DFT results

ordered Ba0.9375Sr0.0625TiO3 (space group Cm) was studied in r2SCAN+rVV10, where its conventional cell volume equals 2045 Å³ and its number of atoms in the cell equals 160. Mo2ZrCN2 (space group I4/mmm) was studied in PET-OMat-S (machine-learned potential), where its conventional cell volume equals 132.0 Å³, its number of formula units Z equals 2 and its volume per atom equals 11.00 Å³. Within DFT-r2SCAN, Na2SrCdSb2 (space group Pmc21) is found to have a conventional cell volume of 349.1 Å³ and a number of atoms in the cell of 12. NdTiTaO6 (space group Pna21) was studied in DFT-r2SCAN, where its conventional cell volume equals 441.7 Å³ and its number of atoms in the cell equals 36. Nb3Ir (space group Pm-3n) was studied in PET-MAD-S 1.6 (machine-learned potential), where its conventional cell volume (Z = 2) equals 136.7 Å³ and its volume per atom equals 17.08 Å³. Within r2SCAN+U, AgCoF5 (space group C2/c) is found to have a conventional cell volume of 382.2 Å³ and a number of formula units Z of 4. DyRu2Si2 (space group I4/mmm) was studied in MS-PBEl, where its conventional cell volume equals 165.6 Å³ and its number of atoms in the cell equals 10. Within DFT-r2SCAN, Mn3VCr3Ru (space group Pmmm) (remark: doubtful) is found to have a conventional cell volume (8 atoms) of 107.7 Å³. Within r2SCAN+SOC, Pd3S (space group Cmcm) is found to have a conventional cell volume (16 atoms) of 252.4 Å³ and a volume per atom of 15.78 Å³. Within DFT (LDA), Sn2SSe (space group Pmn21) is found to have a conventional cell volume (8 atoms) of 195.1 Å³. Cs2Y2Bi2S (space group I4/mmm) was studied in r2SCAN+rVV10, where its conventional cell volume (14 atoms) equals 541.1 Å³. Within DFT-r2SCAN, SrMgPd (space group Pnma) is found to have a conventional cell volume of 299.6 Å³ and a number of formula units Z of 4.